DFT results

Calculations on Sb2Se2Te [R3m] with optB86b-vdW yield a net moment of 0.00 μB/formula unit.
Calculations on CsCl-type IrY with PBE yield a net moment of 0.00 μB/formula unit.
Calculations on Br4HgNi [R-3m] with r2SCAN+rVV10 (remark: the magnetic order is undecided) yield a net moment of 2.00 μB/formula unit.
With r2SCAN, we obtain for Cu26Y [Fm-3m] a net moment of 0.00 μB/formula unit.
With PBEsol+SOC, we obtain for Fe2Ga2Te5 [P-3m1] (remark: not the ground state) a net moment of 6.20 μB/formula unit.
Calculations on AuBa2N [P63/mmc] with r2SCAN+rVV10 yield a net moment of 0.00 μB/formula unit.
With r2SCAN+rVV10, we obtain for LaRhSi [P4/nmm] a net moment of 0.14 μB/formula unit.
Calculations on O4TaV [Cmmm] with r2SCANh yield a net moment of 0.00 μB/formula unit.
Calculations on Mn6RuIr [P4/m] with r2SCAN yield a net moment of 0.00 μB/formula unit.
With r2SCAN+rVV10, we obtain for Be2O7V2 [P-1] a net moment of 0.00 μB/formula unit.
Calculations on Mg5P2Si [P-1] with r2SCAN+rVV10 yield a net moment of 0.00 μB/formula unit.
With HSE06, we obtain for kesterite Cu2ZnGeS4 [I-4] a net moment of 0.00 μB/formula unit.